Simulation summary

When YSc2Fe [#123] is calculated with DFT (r2SCAN), the unit cell volume (Z = 1) is 90.88 Å³. When zinc-blende ZnS is calculated with Stillinger-Weber (force field), the unit cell volume is 158.0 Å³ and the number of atoms in the cell is 8. When Ga2Al3As4N [R3m] is calculated with DFT (r2SCAN), the unit cell volume (hexagonal axes) is 604.5 Å³ and the number of formula units Z is 3. When Mn3Fe8O16 [#40] is calculated with r2SCAN+U, the unit cell volume (108 atoms) is 1184 Å³ and the volume per atom is 10.96 Å³.